Calculated properties

With PET-OMAD-S+D3(BJ) (machine-learned potential), we obtain for Li2ZnI4 in Cmmm a lowest Γ-point phonon frequency excluding acoustic modes (imaginary reported as negative) of 49.26 cm-1.

With r2SCAN+U, we obtain for Ca2CrTaO6 in P2_1/m a mean Bader atomic volume of calcium of 11.4 Å3, a mean Bader atomic volume of chromium of 7.7 Å3, a mean Bader atomic volume of tantalum of 8.8 Å3 and a mean Bader atomic volume of oxygen of 12.7 Å3.

With r²SCAN, we obtain for CaCu2In9 in I4_1/amd a reflectivity at 450 nm of 79 %, a reflectivity at 550 nm of 80 %, a reflectivity at 633 nm of 80 % and a reflectivity at 650 nm of 80 %.

Calculations on CsNa2ScCl6 in R3 with HSE (remark: doubtful) yield an electron effective mass of 6.35 m0.

Calculations on Mg2MnAl3 in Cmcm with r²SCAN yield a d(log moment)/d(log volume) of 1.09 and a hydrostatic bulk modulus of 70.7 GPa.

Calculations on rutile MgF2 in P4_2/mnm (absolute temperature 600 K) with r²SCAN yield a median free path of the heat carriers of 5.9 nm, a median group speed of heat-conducting phonon modes of 3.9 km/s and a median relaxation time of heat-carrying phonons of 1.6 ps.

With DD-RSH-CAM, we obtain for Cl replacing S (Cl_S) in Pd3P2S8 in P-3m1 (2d (1/3, 2/3, z) with z = 0.6) a charge-state transition level (0/+1) referenced to the VBM of 2.19 eV, a donor ionization energy (0/+1) of 1.07 eV, an acceptor ionization energy (−1/0) of 2.59 eV and a charge-state transition level (−1/0) under the CBM of 0.66 eV.

Calculations on MnCo2 in Fd-3m with HSE yield a near-Fermi-level density of states (DOS, window half-width ≈ 0.2 eV) of 0.342 states/eV per atom, a spin polarization P close to the Fermi level of -33.99 %, an elastic constant C11 of -133.1 GPa, an elastic constant C12 of 229.8 GPa, an elastic constant C44 of -115.0 GPa and a largest on-site spin moment of 4.109 Bohr magnetons.